HSE gives AlGa4NP4 [#1] a unit cell volume (10 atoms) of 180.7 Å³. N12-SX predicts that MgSnSe2 [#164] has a unit-cell volume (4 atoms) of 96.10 Å³ and a volume per atom of 24.02 Å³. MACE-MPA-0+D3(BJ) (machine-learned potential) gives ordered MgSe0.5Te0.5 [#156] a unit cell volume (4 atoms) of 117.9 Å³. HSE06+D3 gives Rb2Se2O5 [C2221] a volume of the conventional unit cell of 648.7 Å³ and a number of atoms in the cell of 36. rev-vdW-DF2 predicts that T′-phase Nd2CuO4 has a volume of the conventional unit cell of 191.4 Å³ and a number of atoms in the cell of 14. SevenNet-0 (machine-learned potential) gives LaMnSi2 [#63] a unit-cell volume of 297.3 Å³ and a number of formula units Z of 4. r²SCAN predicts that ScAlN2 [P3m1] has a unit cell volume (4 atoms) of 49.39 Å³. r²SCAN predicts that Y4GaSe3 [#221] has a unit cell volume of 195.0 Å³ and a number of formula units Z of 1.